With DFT (PBE), we obtain for CdHgSTe (R3m) a volume of the conventional unit cell (hexagonal axes) of 381.8 Å³, a number of formula units Z of 3 and a volume per atom of 31.81 Å³.

With HSE06 hybrid DFT, we obtain for Ru3Si (Fm-3m, cubic) a volume of the unit cell of 216.6 Å³ and a number of formula units Z of 4.

Calculations on LiReO4·H2O (P-1) with r2SCAN meta-GGA yield a unit-cell volume of 215.6 Å³ and a number of formula units Z of 2.

With r2SCAN meta-GGA, we obtain for Cs2NiAs2 (Cmcm, orthorhombic) a volume of the unit cell of 647.4 Å³ and a number of atoms in the cell of 20.

With rev-vdW-DF2, we obtain for Sn2SeTe3 (P3m1) a unit cell volume of 193.6 Å³ and a number of formula units Z of 1.

With MACE-MPA-0 (machine-learned potential), we obtain for Sc6AlFeO2 (Fm-3m, cubic) a cell volume of 686.5 Å³ and a number of formula units Z of 4.

With r2SCAN meta-GGA, we obtain for YScCu2Zn2P4 (P3m1, trigonal) a unit cell volume of 169.7 Å³, a number of atoms in the cell of 10 and a volume per atom of 16.97 Å³.

Calculations on YCu2GeP (I4mm) with PET-OMat-S (machine-learned potential) yield a unit cell volume of 161.1 Å³, a number of atoms in the cell of 10 and a volume per atom of 16.11 Å³.

With DFT (PBEsol), we obtain for In3GaP4 (P3m1) a conventional cell volume of 384.0 Å³ and a number of formula units Z of 2.

Calculations on CsLiZnSe2 (I-4m2, tetragonal) with MACE-MPA-0+D3(BJ) (machine-learned potential) yield a cell volume V (Z = 2) of 254.5 Å³.

With r2SCAN meta-GGA, we obtain for ScPtSn (P-62m, hexagonal) a volume of the unit cell of 175.8 Å³, a number of atoms in the cell of 9 and a volume per atom of 19.53 Å³.

Calculations on LiSH (lithium hydrogen sulfide) (Ama2, orthorhombic) with r2SCAN meta-GGA yield a cell volume V (12 atoms) of 188.6 Å³.

Calculations on FeMnCuNi (Pmmm, orthorhombic) with DFT (PBE) (remark: not the ground state) yield a cell volume V of 47.61 Å³ and a number of atoms in the cell of 4.

With r2SCAN meta-GGA, we obtain for Sr2CaPt2 (P4/mbm, tetragonal) a unit cell volume of 274.1 Å³ and a number of atoms in the cell of 10.

With r2SCAN meta-GGA, we obtain for LaYO3 (lanthanum yttrium oxide) (R-3, rhombohedral) a unit cell volume (hexagonal axes, Z = 6) of 481.3 Å³.

With DFT (PBEsol), we obtain for SrZn2Bi2 (I4/mmm, tetragonal) a unit cell volume (10 atoms) of 264.9 Å³.

With HSE06 hybrid DFT, we obtain for CoSi2 (cobalt disilicide) (I4/mcm, tetragonal) a unit cell volume (12 atoms) of 140.1 Å³.

With DFT (PBEsol), we obtain for KH2SI (Pmma, orthorhombic) a volume of the unit cell of 289.5 Å³ and a number of formula units Z of 2.

Calculations on Ti4H5 (P-42m, tetragonal) with r2SCAN meta-GGA yield a conventional cell volume (Z = 1) of 80.91 Å³ and a volume per atom of 8.990 Å³.

With r2SCAN+U, we obtain for Cd2Co3O8 (P-1, triclinic) a unit-cell volume of 140.8 Å³, a number of formula units Z of 1 and a volume per atom of 10.83 Å³.

With r2SCAN meta-GGA, we obtain for CaOsSi2 (P2_1/m, monoclinic) a unit cell volume (8 atoms) of 145.8 Å³.

With DFT (PBEsol), we obtain for Hf3Be (P63/mmc) a unit-cell volume of 145.7 Å³, a number of formula units Z of 2 and a volume per atom of 18.21 Å³.

Calculations on H4Hg2N2BrCl (Pmm2, orthorhombic) with HSE06+D3 yield a volume of the unit cell (Z = 1) of 158.7 Å³.

With r2SCAN meta-GGA, we obtain for La4CON2 (R-3m, rhombohedral) a unit cell volume (hexagonal axes) of 457.2 Å³ and a number of atoms in the cell of 24.